DFT results

monoclinic MoO2(100)/Li2PdO2(001) junction / r²SCAN+rVV10 (remark: this method failed a lab check: work of separation) / W_sep 1.30 J/m^2
LaCrO3 [Pm-3m], (211) surface, ending in half a plane of O over LaCrO, from the bulk band edges / r²SCAN+U / surface ionization potential (IP) 5.16 eV
GeSi2 [I4_1/amd, tetragonal] / Tersoff (force field) / atomic volume 20.8 A^3/atom
Ga2Ni9W [P4/mmm, tetragonal] / r2SCAN / ε″ (interband, 3 eV) 18 / ε″ (interband, 5 eV) 7.4
interface of β-Ga1.75Al0.25O3 with β-AlGaO3 on β-Al0.5Ga1.5O3(−201) / a dielectric-dependent hybrid+SOC (remark: this method failed a lab check: barrier for holes) / VBM of β-Ga1.75Al0.25O3 relative to β-AlGaO3 0.198 eV
InZnCaBa [F-43m, cubic] / r2SCAN / reflectance at a wavelength of 450 nm 62 % / reflectance at a wavelength of 550 nm 62 % / reflectance at a wavelength of 633 nm 59 % / reflectance at a wavelength of 650 nm 58 %
L12 In3Yb / PBE+D3 / heat of formation -0.41 eV per atom
beta-SrCN2 [R-3m, rhombohedral], Li_Sr defect / r²SCAN with HSE06 band edges (remark: further charges may be stable) / number of singly occupied orbitals in the 0 charge state 1 / number of singly occupied orbitals in the -1 charge state 0.00
Ni2Ti3Si3 [Cmcm, orthorhombic] / r2SCAN / electronic density of states at the Fermi level N(EF) 0.54 per eV per atom
Al2Be3Cu [P6_3/mmc, hexagonal] / r²SCAN with the coupling to phonons / electronic specific heat coefficient γ calculated with r2SCAN 4.25 mJ/(mol K²)
UAc3S7 [Cmcm, orthorhombic] / r²SCAN+rVV10 / mean Bader effective charge QB of Ac 2.12 e / mean Bader effective charge QB of U 2.20 e / mean Bader effective charge QB of S -1.22 e
PdCu2AgCl6 [P-1, triclinic] / r²SCAN+U+rVV10 / Ag 4d orbital occupancy per atom 9.8 / EF-referenced center of mass of the occupied Ag 4d partial DOS -3.03 eV / Cu 3d orbital occupancy per atom 9.8 / EF-referenced center of mass of the occupied Cu 3d partial DOS -1.87 eV / Pd 4d orbital occupancy per atom 8.6 / EF-referenced center of mass of the occupied Pd 4d partial DOS -3.31 eV